DFT results

PBEsol run on PtZrSi2 (Pmn2_1) finished: conventional cell volume = 123.8 Å³, number of formula units Z = 2
r2SCAN+rVV10 run on Ru2Pd4NiPtGe4 (I-42m) finished: unit cell volume (24 atoms) = 358.7 Å³, volume per atom = 14.95 Å³
PBEsol run on BaAsP2 (P-1) finished: volume of the conventional unit cell (Z = 2) = 198.6 Å³
r2SCAN run on LaIr2SnP (P4/nmm) finished: volume of the unit cell (Z = 2) = 189.7 Å³
PBE run on AlSn3 (P-6m2) finished: volume of the unit cell = 101.4 Å³, number of formula units Z = 1
SevenNet-l3i5+D3(BJ) (machine-learned potential) run on SbGaSe2Te (R3m) finished: unit cell volume (hexagonal axes, Z = 3) = 372.7 Å³, volume per atom = 24.85 Å³
MEAM (force field) run on Al2TiN3 (Pmmn) finished: volume of the conventional unit cell = 108.8 Å³, number of formula units Z = 2, volume per atom = 9.065 Å³
HSE06 run on Ta4Ag2O11 (R-3c) finished: cell volume (hexagonal axes, Z = 6) = 1235 Å³
MACE-MPA-0+D3(BJ) (machine-learned potential) run on Hf4Sn2SiGeO16 (P-4m2) finished: unit cell volume = 295.4 Å³, number of atoms in the cell = 24
MACE-MPA-0+D3(BJ) (machine-learned potential) run on AcAgOTe (P4/nmm) finished: unit cell volume (Z = 2) = 177.1 Å³
PET-OMat-S (machine-learned potential) run on Co5AlTa2 (C222) finished: unit cell volume (Z = 2) = 202.4 Å³
PBEsol run on PbSWO6 (P3) finished: volume of the unit cell (9 atoms) = 131.2 Å³, volume per atom = 14.58 Å³
r2SCAN run on Ba2CeNbN4 (P4mm) finished: cell volume (8 atoms) = 152.1 Å³, volume per atom = 19.01 Å³
rSCAN run on Al10CuTa (R-3) finished: cell volume V (hexagonal axes, 36 atoms) = 565.2 Å³, volume per atom = 15.70 Å³
r2SCAN run on BiLu2LaO6 (Pmc2_1) finished: unit cell volume (20 atoms) = 291.0 Å³
WC run on IrFe4 (I4/m) finished: conventional cell volume = 119.4 Å³, number of formula units Z = 2
r2SCAN run on SnBa2O3 (P2_1/c) finished: unit-cell volume (Z = 4) = 506.2 Å³, volume per atom = 21.09 Å³
r2SCAN run on Cu2BaF8 (C2) finished: unit cell volume = 341.4 Å³, number of atoms in the cell = 22, volume per atom = 15.52 Å³
r2SCAN run on Al3AgSr2 (Cm) finished: conventional cell volume = 303.4 Å³, number of atoms in the cell = 12
PET-OMAD-S (machine-learned potential) run on As2Se (I41/amd) finished: cell volume V = 250.6 Å³, number of atoms in the cell = 12
r2SCAN run on Nb2NiCo3 (R-3m) finished: unit cell volume (hexagonal axes) = 224.1 Å³, number of atoms in the cell = 18, volume per atom = 12.45 Å³
SevenNet-0+D3(BJ) (machine-learned potential) run on Rb2MnF4 (I4/mmm) finished: cell volume V (Z = 2) = 255.0 Å³, volume per atom = 18.22 Å³
PET-OMAD-S (machine-learned potential) run on W5Ti (C2/m) finished: unit cell volume = 187.7 Å³, number of atoms in the cell = 12, volume per atom = 15.64 Å³
PBEsol run on Au2Ba8P (C2/m) finished: unit cell volume = 1026 Å³, number of formula units Z = 2
PBEsol run on Ni4Ho3NaB16 (I-4m2) finished: cell volume V (Z = 2) = 468.0 Å³
PBEsol run on pyrite FeS2 (Pa-3) finished: volume of the unit cell (Z = 4) = 151.3 Å³
PBEsol run on Al2Co6BC (R-3m) finished: unit cell volume (hexagonal axes) = 608.4 Å³, number of atoms in the cell = 60
r2SCAN run on Al4Cu3W (Cmmm) finished: unit cell volume (Z = 2) = 216.1 Å³
r2SCAN+U run on anatase TiO2 finished: cell volume (Z = 4) = 137.6 Å³, volume per atom = 11.47 Å³
r2SCAN run on Pd2Au2Sn (I4/mmm) finished: conventional cell volume (10 atoms) = 170.9 Å³
PET-OMAD-S (machine-learned potential) run on Hg2Zn4Se3Te3 (P3m1) finished: volume of the unit cell = 326.4 Å³, number of atoms in the cell = 12
r2SCAN+rVV10 run on WPdS2 (P6_3mc) finished: volume of the unit cell = 126.8 Å³, number of formula units Z = 2